Simulation summary

1. Ba$_{2}$Mg$_{2}$Zn (C2/c, #15): r2SCAN meta-GGA unit-cell volume (20 atoms) 700.0 Å³
2. Ti$_{6}$Mn$_{3}$TlIn$_{2}$ (Cmmm, #65): DFT (PBEsol) unit cell volume 377.8 Å³, number of formula units Z 2, volume per atom 15.74 Å³
3. In$_{4}$NAs$_{3}$ (Amm2, #38): PET-OMAD-S (machine-learned potential) cell volume 394.5 Å³, number of atoms in the cell 16
4. SrPtGe3 (I4mm): PET-OMat-S (machine-learned potential) unit cell volume (10 atoms) 211.4 Å³
5. Zr$_{2}$TiSi$_{6}$ (C222, #21): PET-OMat-S (machine-learned potential) unit-cell volume 287.3 Å³, number of atoms in the cell 18, volume per atom 15.96 Å³
6. Ti$_{3}$TaNb$_{2}$W$_{3}$Al$_{3}$ (Imm2, #44): HSE06 hybrid DFT cell volume 390.9 Å³, number of atoms in the cell 24, volume per atom 16.29 Å³
7. V$_{3}$Pd$_{2}$ (I4/mmm, #139): r2SCAN+SOC cell volume V 138.9 Å³, number of atoms in the cell 10
8. SnGeO$_{4}$ (Cmmm, #65): MACE-MPA-0 (machine-learned potential) cell volume V 133.5 Å³, number of formula units Z 2
9. FePdSi4 (R-3m): r2SCAN meta-GGA conventional cell volume (hexagonal axes) 254.9 Å³, number of atoms in the cell 18
10. indium sulfide (C2/m, #12): r2SCAN+D3(BJ) cell volume 540.2 Å³, number of formula units Z 4
11. SnS2 (Pna21): r2SCAN meta-GGA unit-cell volume 342.2 Å³, number of formula units Z 4
12. GeSc$_{2}$SeTe$_{3}$ (R3m, #160): vdW-DF unit cell volume (hexagonal axes, Z = 3) 662.5 Å³
13. VAsO$_{2}$Br (P2$_{1}$/m, #11): r2SCAN+U unit cell volume 164.3 Å³, number of formula units Z 2
14. ZrTi2CdIn2 (I4/mmm): r2SCAN meta-GGA cell volume V (24 atoms) 474.1 Å³, volume per atom 19.76 Å³
15. CdHg$_{2}$In$_{3}$Sb$_{3}$S$_{3}$ (Cm, #8): MACE-MPA-0 (machine-learned potential) unit-cell volume 769.4 Å³, number of atoms in the cell 24
16. Ge2S3 (R-3m): SCAN+rVV10 unit cell volume (hexagonal axes, Z = 3) 290.0 Å³
17. KGaSe$_{2}$ (I$\bar{4}$2d, #122): DFT-LDA unit cell volume (16 atoms) 432.6 Å³
18. Co$_{3}$Al$_{2}$ (R$\bar{3}$m, #166): MACE-MPA-0 (machine-learned potential) unit cell volume (hexagonal axes) 381.4 Å³, number of atoms in the cell 30, volume per atom 12.71 Å³
19. KYSiSe$_{4}$ (C2/m, #12): r2SCAN+rVV10 unit-cell volume (Z = 4) 868.0 Å³
20. Au$_{2}$SnO$_{3}$ (P2$_{1}$2$_{1}$2$_{1}$, #19): r2SCAN meta-GGA volume of the unit cell 376.3 Å³, number of atoms in the cell 24
21. hcp Pd (P63/mmc): DFT (PBE) unit cell volume (2 atoms) 30.76 Å³
22. LiPt2Be (Fm-3m): r2SCAN meta-GGA unit cell volume (Z = 4) 185.9 Å³
23. hafnium oxide (P4$_{2}$/nmc, #137): r2SCAN meta-GGA unit cell volume 65.61 Å³, number of atoms in the cell 6
24. YIr4In (F-43m): HSE06 hybrid DFT unit cell volume (Z = 4) 412.9 Å³
25. Hf$_{2}$NbCN$_{2}$ (Immm, #71): PET-MAD-S 1.6 (machine-learned potential) unit-cell volume 139.6 Å³, number of atoms in the cell 12
26. bismuth indate (Pnma, #62): r2SCAN+rVV10 unit cell volume 272.0 Å³, number of atoms in the cell 20, volume per atom 13.60 Å³
27. MgMnSn (P4/nmm, #129): r2SCAN meta-GGA cell volume (Z = 2) 127.5 Å³
28. Ag5PS4Cl2 (Amm2): DFT (PBEsol) cell volume V 492.4 Å³, number of formula units Z 2
29. zinc diphosphide (P6$_{3}$/mmc, #194): HSE06 hybrid DFT cell volume V 94.97 Å³, number of formula units Z 2
30. Hf$_{2}$Mn$_{4}$CuGa$_{2}$C$_{3}$ (Cmcm, #63): r2SCAN meta-GGA unit cell volume 587.0 Å³, number of atoms in the cell 48
31. LiIn$_{2}$SbSe$_{2}$ (I$\bar{4}$m2, #119): r2SCAN+rVV10 cell volume V (Z = 2) 343.2 Å³, volume per atom 28.60 Å³
32. AuGaO2 (P63/mmc): r2SCAN meta-GGA unit-cell volume (8 atoms) 96.24 Å³